1. Sn3MgLi2 (#164): r2SCAN, from the optical spectrum free-carrier plasma frequency ωp 9.36 eV
2. MgHgCd (P4mm), wavelength: 300, thickness: 10: PBEsol, from the optical spectrum free-carrier plasma frequency ωp 8.43 eV
3. Al3BaGe (#107), wavelength: 200, thickness: 10: r2SCAN, from the optical spectrum free-carrier plasma frequency ωp 4.31 eV
4. ScNi2Al (Fm-3m), wavelength: 800, thickness: 10: PBE, from the optical spectrum free-carrier plasma frequency ωp 5.28 eV
5. C15 Au2Na: r2SCAN, from the optical spectrum free-carrier plasma frequency ωp 5.81 eV
6. InZnLi (#62): r2SCAN, from the optical spectrum free-carrier plasma frequency ωp 5.60 eV
7. TaSn2S2 (#160), wavelength: 633, thickness: 10: PBE, from the optical spectrum free-carrier plasma frequency ωp 5.27 eV
8. Cu2LiP2 (#139), wavelength: 633, thickness: 10: PBE, from the optical spectrum free-carrier plasma frequency ωp 4.71 eV